Computed values

AuGa2/diamond(111) stack | DFT (r2SCAN) | interfacial energy: 3.29 J m-2
SrY2S4 in Cmcm, N_{S}, 8f (0, 0.27, 0.61), growth conditions giving the lowest defect formation energy | r²SCAN+rVV10 with HSE06 band edges (remark: further charges may be stable) | formation energy at the VBM for charge state +3: 1.57 eV | formation energy at the VBM for charge state +2: 1.93 eV | formation energy at the VBM for charge state +1: 2.70 eV | formation energy at the VBM for charge state 0: 2.52 eV | formation energy at the VBM for charge state -1: 3.11 eV
inverse perovskite Sc3InN | DFT (r2SCAN) | B_0: 113 GPa
hexagonal BN(0001) with a tetragonal Ba2OTe(001) overlayer | r²SCAN+rVV10 | work per unit area to separate the interface into two free surfaces: 0.314 J m-2 | minimum distance across the interface d_min: 3.43 Å | dipole potential step across the interface: 0.383 eV
TiWPt6 in P-6m2 | DFT (LDA) | average volume per atom: 14.8 Å3/atom
TiNbO4 in I-4m2 | DFT (r2SCAN) | average volume per atom: 12.4 Å3/atom
single-layer HfSe2/Hf(10-10) | r²SCAN+rVV10 | unrelaxed work of adhesion: 1.87 J m-2 | interfacial separation d_int: 1.96 Å | contact work function: 3.99 eV | vacuum level shift on adding the 2D layer: 0.799 eV
MnB2I8 in C2/m | r²SCAN+U+rVV10 | energy separation to the next valence band of the same spin: 0.18 eV